Calculated properties

crystal & symmetry & theory & result & experiment \\
\hline
Fr2MnBr6 & Fm-3m & r²SCAN+U+rVV10 & maximum local spin magnetic moment μ_spin within a sphere 3.57 μB & - \\
Ti5VSb2 & P-4m2 & r²SCAN & maximum local spin magnetic moment μ_spin within a sphere 1.70 μB & - \\
molysite (FeCl3) & R-3 & r²SCAN+U+rVV10 & maximum local spin magnetic moment μ_spin within a sphere 4.06 μB & ordered moment 4.3 μB (for Fe, 4.2 K) \\
Ba2InTiTe5 & Cmc21 & r²SCAN+rVV10 & maximum local spin magnetic moment μ_spin within a sphere 0.96 μB; energy of the lowest competing magnetic order relative to the lowest altermagnetic order -0.3 meV per magnetic atom & - \\